DFT results

Calculations on rhombohedral HInO$_{2}$ (space group No. 160) with DFT-HSE06 yield a unit cell volume (hexagonal axes, Z = 3) of 133.6 Å³ and a volume per atom of 11.13 Å³.
With DFT-HSE06, we obtain for hexagonal Zn$_{2}$V$_{3}$O$_{8}$ (space group No. 186) a unit cell volume (Z = 2) of 274.8 Å³.
Calculations on cubic CoMn (space group No. 221) with DFT-HSE06 (remark: doubtful) yield a unit cell volume of 28.10 Å³, a number of atoms in the cell of 2 and a volume per atom of 14.05 Å³.
Calculations on Pb2SnSe2Te (space group I4/mmm) with PET-MAD-S 1.6 (machine-learned potential) yield a unit cell volume of 366.8 Å³ and a number of atoms in the cell of 12.